{"formula": "Fe2Zn2Ge", "sg": "P-3m1", "xc": "PET-OMat-S (machine-learned potential)", "frequency of the lowest Γ-point optical mode (negative values denote imaginary frequencies) [cm⁻¹]": 55.26}
{"formula": "Cu2NiSn", "sg": "P4/mmm", "case": "under uniaxial strain of -4.5% in the [110] direction", "xc": "PBEsol", "frequency of the lowest Γ-point optical mode (negative values denote imaginary frequencies) [cm⁻¹]": 117.5}
{"formula": "Sr3InO", "sg": "Pm-3m", "case": "in the unit cell of Ba3InO", "xc": "PBEsol", "remark": "doubtful", "frequency of the lowest Γ-point optical mode (negative values denote imaginary frequencies) [cm⁻¹]": -29.85}
{"formula": "ordered Cs2Si0.5Ge0.5S3", "sg": "Cm", "case": "at a pressure of 4 GPa", "xc": "PET-MAD-S 1.6+D3(BJ) (machine-learned potential)", "frequency of the lowest Γ-point optical mode (negative values denote imaginary frequencies) [cm⁻¹]": 15.61}